Simulation summary

| Formula | Symmetry | Case | Functional | Result | experimental value |
|---|---|---|---|---|---|
| fcc Ca | - | under 3 GPa pressure | PET-OMAD-S (machine-learned potential) | mean linear thermal expansion coefficient at 300 K 15.94 10⁻⁶/K; mean Grüneisen parameter at 300 K 1.085; heat capacity at constant pressure at 300 K 24.43 J/(mol K); entropy at 298.15 K 38.11 J/(mol K) | Ca (Fm-3m) at ambient pressure: linear thermal expansion coefficient 23 10⁻⁶/K (273 K), Grüneisen parameter 1.2; Ca (α, Fm-3m) at ambient pressure: heat capacity 6.28 cal/(mol K) (298.16 K); Ca (α, cubic, Fm-3m) at ambient pressure: standard entropy 42 J/(mol K) |
| Tm2CuNiO6 (thulium copper nickel oxide) | R3, rhombohedral | - | PBEsol, harmonic | ratio of the lowest phonon gap's upper edge to its lower (1 if there is no gap) by PBEsol 1.14; zero-point energy by PBEsol 60.4 meV per atom; vibrational entropy at 298 K by PBEsol 218 J/(mol K) | - |
| Cs3NaTe2 (cesium sodium telluride) | Cmcm, orthorhombic | element: Cs | PBEsol, harmonic | ratio of the lowest phonon gap's upper edge to its lower (1 if there is no gap) by PBEsol 1.6; zero-point energy by PBEsol 12.8 meV per atom; vibrational entropy at 298 K by PBEsol 341.4 J/(mol K); mean frequency of Cs's vibrations by PBEsol 48 cm⁻¹; mean force constant of Cs by PBEsol 20 N/m; root-mean-square displacement of Cs along one axis at 0 K by PBEsol 0.0556 Å | - |
| MgZnS2 (magnesium zinc sulfide) | P-4m2, tetragonal | - | PET-OMAD-S (machine-learned potential) | mean linear thermal expansion coefficient at 300 K 4.995 10⁻⁶/K; mean Grüneisen parameter at 300 K 0.550; heat capacity at constant pressure at 300 K 89.24 J/(mol K); entropy at 298.15 K 112.56 J/(mol K) | - |
| AgAlTe2 (silver aluminum telluride) | I-42d, tetragonal | - | GGA-PBEsol | lowest optical phonon at the zone centre (negative if imaginary) 31.87 cm⁻¹; mean linear thermal expansion coefficient at 300 K 5.453 10⁻⁶/K; mean Grüneisen parameter at 300 K 0.626; heat capacity at constant pressure at 300 K 94.68 J/(mol K); entropy at 298.15 K 166.32 J/(mol K) | - |
| CaCo2Si2 | I4/mmm | - | PBEsol, harmonic, at constant volume | harmonic heat capacity at 298 K by PBEsol 107.5 J/(mol K) | - |
| YSiB | P-6m2, hexagonal | - | PBEsol, quasi-harmonic to first order, at constant pressure | heat capacity at constant pressure at 300 K by PBEsol 59.7 J/(mol K) | - |
| TlInSe2 | I-4m2 | element: Tl | a learned potential, harmonic, at constant volume, on a structure that the potential relaxed and DFT didn't | harmonic heat capacity at 298 K by a learned potential 96.8 J/(mol K) | - |
| CaCu2Al2 intermetallic | I4/mmm, tetragonal | - | a learned potential, harmonic, on a structure that the potential relaxed and DFT didn't | ratio of the lowest phonon gap's upper edge to its lower (1 if there is no gap) by a learned potential 1.07; zero-point energy by a learned potential 33.9 meV per atom; vibrational entropy at 298 K by a learned potential 156.0 J/(mol K) | - |
| CaCdGe (calcium cadmium germanide) | P-62m, hexagonal | - | PBEsol, quasi-harmonic to first order, at constant pressure | heat capacity at constant pressure at 300 K by PBEsol 74.4 J/(mol K) | - |
| Mg4NiAg3Sb4 (magnesium nickel silver antimonide) | P-43m, cubic | - | GGA-PBEsol | mean linear thermal expansion coefficient at 300 K 15.32 10⁻⁶/K; mean Grüneisen parameter at 300 K 1.773; heat capacity at constant pressure at 300 K 294.2 J/(mol K); entropy at 298.15 K 439.7 J/(mol K) | - |
| Ca2PI | R-3m, rhombohedral | - | PET-OMAD-S (machine-learned potential) | mean linear thermal expansion coefficient at 300 K 21.80 10⁻⁶/K; mean Grüneisen parameter at 300 K 1.583; heat capacity at constant pressure at 300 K 97.44 J/(mol K); entropy at 298.15 K 148.24 J/(mol K) | - |
| D022 NbAl3 | - | - | GGA-PBEsol | lowest optical phonon at the zone centre (negative if imaginary) 174.4 cm⁻¹; mean linear thermal expansion coefficient at 300 K 8.724 10⁻⁶/K; thermal expansion coefficient across the c axis at 300 K 8.167 10⁻⁶/K; thermal expansion coefficient along the c axis at 300 K 9.837 10⁻⁶/K; mean Grüneisen parameter at 300 K 1.509; heat capacity at constant pressure at 300 K 88.48 J/(mol K) | - |
| Cd2SeTe | R3m, rhombohedral | - | GGA-PBEsol | lowest optical phonon at the zone centre (negative if imaginary) 30.56 cm⁻¹; mean linear thermal expansion coefficient at 300 K 5.424 10⁻⁶/K; mean Grüneisen parameter at 300 K 0.580; heat capacity at constant pressure at 300 K 97.16 J/(mol K); entropy at 298.15 K 180.60 J/(mol K) | - |
| NaFeAs | P4/nmm | - | PET-OMAD-S (machine-learned potential) | lowest optical phonon at the zone centre (negative if imaginary) 132.1 cm⁻¹; mean linear thermal expansion coefficient at 300 K 16.18 10⁻⁶/K; mean Grüneisen parameter at 300 K 1.004; heat capacity at constant pressure at 300 K 70.02 J/(mol K); entropy at 298.15 K 88.38 J/(mol K) | - |
| rock-salt CsBr | Fm-3m | - | PET-OMAD-S (machine-learned potential) | mean linear thermal expansion coefficient at 300 K 39.60 10⁻⁶/K; mean Grüneisen parameter at 300 K 1.610; heat capacity at constant pressure at 300 K 52.38 J/(mol K); entropy at 298.15 K 117.90 J/(mol K) | CsBr (CsCl type, Pm-3m): Grüneisen parameter 1.984 (single crystal, 298 K, ultrasonic pulse); CsBr (Pm-3m): linear thermal expansion coefficient 47.2 10⁻⁶/K (300 K), standard entropy 113.5 J/(mol K) (298 K); CsBr (cubic, Pm-3m): heat capacity 51.76 J/(mol K) |